Calculated properties

When Ir2VTa (P4/mmm, no. 123) is calculated with r2SCAN + spin-orbit coupling, the orbital moment μL of V for b-axis magnetisation is 0.001 Bohr magnetons. We ran r2SCAN + spin-orbit coupling on GaNiCoTi (F-43m, no. 216) and found that its Ti orbital moment for magnetization along the a axis is 0.009 Bohr magnetons, its Co orbital moment for magnetization along the a axis is 0.039 Bohr magnetons and its Ni orbital moment for magnetization along the a axis is 0.024 Bohr magnetons. We ran r2SCAN + spin-orbit coupling on Sr6YCrB6O18 (R-3, no. 148) and found that its μ_orb of Cr (spins ∥ c) is -0.026 Bohr magnetons and its Cr orbital moment for magnetization along the a axis is -0.025 Bohr magnetons. When CrZnMg14O16 (Pmmm, no. 47) is calculated with r2SCAN + spin-orbit coupling, the μ_orb of Cr (spins ∥ c) is -0.029 Bohr magnetons.